Calculated properties

- CsRbPtH₂ [No. 160]: WC cell volume (hexagonal axes, Z = 3) 430.2 Å³, volume per atom 28.68 Å³